Simulation summary

DFT (LDA) run on MgZnSSe in P3m1 finished: volume of the conventional unit cell (8 atoms) = 174.7 Å³
PET-OMat-S+D3(BJ) (machine-learned potential) run on WMoTe4 in Cm finished: unit cell volume = 292.3 Å³, number of formula units Z = 2, volume per atom = 24.36 Å³
DFT (LDA) run on GaAl5Sb6 in C222 finished: unit cell volume = 678.9 Å³, number of formula units Z = 2, volume per atom = 28.29 Å³
WC run on half-Heusler TaFeSb in F-43m finished: unit-cell volume (12 atoms) = 204.8 Å³